Compound & Symmetry & Theory & S11 at 0 K [1/TPa] & S22 at 0 K [1/TPa] & S33 at 0 K [1/TPa] & S12 at 0 K [1/TPa] & S13 at 0 K [1/TPa] & S23 at 0 K [1/TPa] \\
\hline
SrPtIn2 & #63 & r²SCAN & 14.7 & 18.5 & 17.0 & -4.85 & -8.12 & -3.12 \\
NdIr2B2 & #70 & r²SCAN & 16.2 & 4.33 & 12.5 & -3.13 & -11.1 & 0.21 \\